First-principles data

According to r²SCAN and r²SCAN+rVV10, Ba2LaGaS5 [P-1] has a total (electronic + ionic) dielectric constant of 12.1. According to r2SCAN, Ba<sub>4</sub>Ir<sub>3</sub>O<sub>12</sub>Ti [No. 166] has an avg. Bader charge (Ba) of 1.62 e, an avg. Bader charge (Ti) of 2.30 e, an avg. Bader charge (Ir) of 1.65 e and an avg. Bader charge (O) of -1.14 e. According to r²SCAN+rVV10, GaInTe<sub>4</sub>Zn [No. 82] has a Pugh's ductility index (B/G) of 1.76, a longitudinal wave velocity of 3.24 km/s, a transverse acoustic velocity of 1.84 km/s, a mean sound velocity v<sub>m</sub> of 2.05 km/s, a θ<sub>D</sub> of 192 K and a minimum lattice thermal conductivity of 0.38 W/(m K). According to r2SCAN, AlFr<sub>2</sub>H<sub>6</sub>Na [No. 225] has a calculated band gap of 2.46 eV. According to r2SCAN, BiCuS<sub>4</sub>Zr [No. 74] (evaluated at temperature T = 300 K) has a phononic part of the thermal conductivity for heat flow along the crystallographic a axis of 2.5 W/(m K), a lattice contribution to the b-axis thermal conductivity of 2.1 W/(m K) and a κ<sub>ph</sub> ∥ c of 2.4 W/(m K). According to GAM, barium disulfide [No. 71] (+1.2% biaxial strain parallel to (010)) has a lowest optical phonon frequency at Γ (imaginary shown as negative) of 88.03 1/cm. According to r2SCAN, SrZn2As2 [P-3m1] has a ρ<sub>calc</sub> of 5.47 g/cm³, an energy relative to competing phases of -91 meV atom⁻¹ and an E<sub>coh</sub> of 2.91 eV per atom. According to r2SCAN, LaAg4Ga8 [I4/mmm] has an absorptive part of the interband relative permittivity at 3 eV of 14 and an absorptive part of the interband relative permittivity at 5 eV of 4.3. At the r²SCAN+U level, murdochite-type MnNi<sub>6</sub>O<sub>8</sub> shows a net spin moment of 0.20 μ_B/atom. At the r²SCAN+rVV10 with HSE06 band edges level, a V<sub>O</sub> center in Bi<sub>2</sub>OSr<sub>4</sub> [No. 139] (remark: further charges may be stable; By its imaginary polar vibration the perfect crystal would distort at 0 K, and these numbers are for the undistorted form) shows a (0/+1) charge transition level above the VBM of 1.12 eV and a (0/+1) charge transition level below the CBM of 0.30 eV. According to r2SCAN, Sc4Pt2Ga5 [P2/m] has a bare Drude plasma energy of 4.00 eV, a smallest principal value of unscreened ħω_p of 2.82 eV, a lowest bulk plasmon energy of 13.50 eV, a plasmonic quality factor −ε<sub>1</sub>/ε<sub>2</sub> at 633 nm of 0.42, a solar absorptance of an opaque sample of 37 % and a VLT (10 nm film) of 29 %. According to r²SCAN+rVV10, C16H15F6N2P [P-1] has a V<sub>zz</sub>(P) of -0.41 ×10²¹ V/m² and a η of the EFG at P of 0.41. According to r2SCAN, AuSb2Se [Pmmm] has an occupation n_4p per Se atom of 4.3 and a DOS-weighted average of E − E<sub>F</sub> over occupied Se 4p states of -4.11 eV. At the r2SCAN level, Mg<sub>2</sub>Sc<sub>4</sub>Zr [No. 65] shows a ⟨V<sub>Bader</sub>⟩(Sc) of 20.4 Å³, a ⟨V<sub>Bader</sub>⟩(Mg) of 27.9 Å³ and a ⟨V<sub>Bader</sub>⟩(Zr) of 34.3 Å³. According to r2SCAN, monoclinic Ge<sub>2</sub>LaPt<sub>2</sub> [No. 14] has a formation energy per atom of -1.04 eV per atom. At the r²SCAN+rVV10 with HSE06 band edges level, palladium-site erbium in palladium(II) selenite [#11] (in equilibrium with the host's decomposition products) (remark: further charges may be stable) shows a midgap formation energy of 2.67 eV.